Computed values

Ca2SeTe [P-6m2] / LDA / volume of the unit cell 134.6 Å³ / number of formula units Z 1